Simulation summary

Calculations on PbRaSO₆ [P312] with PET-MAD-S 1.6 (machine-learned potential) yield a lowest optical-branch frequency at the BZ center (negative for an imaginary mode) of 58.76 cm-1.
With GGA-PBEsol, we obtain for AlAgAuY [F-43m] a ΔEf of -0.57 eV atom⁻¹.
With HSEsol, we obtain for InAsTe3 [R3m] a ΔEf of -0.16 eV atom⁻¹.
With r²SCAN+rVV10, we obtain for a (001)-oriented AlCuCOCl₄ surface [P-1] (Cl-terminated, with Cl and CuAlCO beneath, from the bulk band edges) a surface ionization potential (IP) of 7.66 eV.
With r²SCAN+U, we obtain for NiU2O6 [P321] a saturation magnetization of 0.065 T.
With r²SCAN+U, we obtain for LuV2O6 [P-1] (at 600 K) a phonon thermal conductivity in the a direction inside one 100 nm grain of 2.0 W m-1 K-1, a lattice thermal conductivity κL of an individual 100 nm crystallite along the b axis of 1.9 W m-1 K-1 and a lattice thermal conductivity κL of an individual 100 nm crystallite along the c axis of 2.7 W m-1 K-1.
With r²SCAN with HSE06 band edges, we obtain for a native N interstitial in TiSrN₂ [P4/nmm] a ZPL position for electron capture by a center of charge +1 of 1.14 eV, an E_rel (e⁻ capture at q = +1) of 0.59 eV, an average phonon energy ⟨ħω⟩ for electron trapping at a defect of charge +1 of 121 meV, a S (Huang–Rhys, lower bound) for e⁻ capture at q = +1 of 4.9 and a classical activation energy for non-radiative electron capture by a centre of charge +1 of 0.12 eV.
Calculations on Ba6AuAs2 [C2/m] with r²SCAN+rVV10 yield an electric field gradient (EFG) Vzz at arsenic nuclei of 2.52 ×10²¹ V/m², a magnitude of the As quadrupole coupling constant of 19.0 MHz and a maximum arsenic nuclear quadrupole resonance (NQR) frequency of 9.48 MHz.
With HSE, we obtain for Al₂AuCuSe₄ [I-4] (at 2 GPa) a calculated energy band gap of 1.89 eV.
Calculations on Ba2MgAg4Ge3 [P-4m2] with r²SCAN yield a N(EF) of 0.39 per eV per atom.
Calculations on In₆RhCa₂ [P-3m1] with r²SCAN yield an imaginary part of the interband dielectric function at 0.5 eV of 90, an imaginary part of the interband dielectric function at 0.75 eV of 72, an imaginary part of the interband dielectric function at 1 eV of 59, an imaginary part of the interband dielectric function at 1.25 eV of 42, an imaginary part of the interband dielectric function at 1.5 eV of 26 and an imaginary part of the interband dielectric function at 2 eV of 13.
Calculations on Zn₃TeS₂ [Imm2] with r²SCAN yield a mass density of 4.82 g/cm^3, an energy relative to competing phases of 45 meV per atom and an E_coh of 2.90 eV atom⁻¹.
With r²SCAN, we obtain for ZrYO₂N [Ibca] a magnetization M of 0.00 μ_B/atom.
Calculations on Mo₂WS₅Te [Cm] with rVV10 yield a hole effective mass (harmonic mean over directions) of 0.879 m_0.
With r²SCAN, we obtain for Ta6FeIn [Pm-3] a magnetization M of 0.00 μ_B/atom.
With HSE06 + spin-orbit coupling, we obtain for conduction-band electrons in ordered Sr₀.₅Ca₁.₅Ge [Pmc2₁] a maximum power factor divided by relaxation time at 300 K with a Seebeck coefficient magnitude of at least 100 μV/K of 3.0 ×10¹⁰ W/(m K² s) and a maximum power factor divided by relaxation time at 600 K with a Seebeck coefficient magnitude of at least 100 μV/K of 20 ×10¹⁰ W/(m K² s).